{"formula": "I4/mmm TiAl3(112) on R-3m Sr2NI(10-14)", "xc": "r2SCAN+rVV10", "shortest distance across [Å]": 1.85, "interface dipole [eV]": 1.88}
{"formula": "R-3m PdCoO2(0001) on Cm B4C(010)", "xc": "r2SCAN+rVV10", "shortest distance across [Å]": 1.40, "interface dipole [eV]": 3.23}
{"formula": "Cmcm TiSi2(010) on Fm-3m CaS(100)", "xc": "r2SCAN+rVV10", "shortest distance across [Å]": 2.76, "interface dipole [eV]": 0.800}
{"formula": "Fd-3m LuIr2(100) on C222_1 Y3TaO7(010)", "xc": "r2SCAN+rVV10", "shortest distance across [Å]": 2.13, "interface dipole [eV]": 1.03}
{"formula": "P4/mmm CoPt(100) on P4_2/nmc HfO2(100)", "xc": "r2SCAN+rVV10", "shortest distance across [Å]": 1.94, "interface dipole [eV]": 1.03}
{"formula": "F-43m CdS(110) on R-3m LaSb5O12(10-14)", "xc": "r2SCAN+rVV10", "shortest distance across [Å]": 1.66}
{"formula": "R3c LiNbO3(11-20) on P-3m1 CaMg2Bi2(10-11)", "xc": "r2SCAN+rVV10", "shortest distance across [Å]": 1.98}
{"formula": "P6_3mc MoN(10-11) on Pbca ZnAs(001)", "xc": "r2SCAN+rVV10", "shortest distance across [Å]": 2.01, "interface dipole [eV]": -0.56}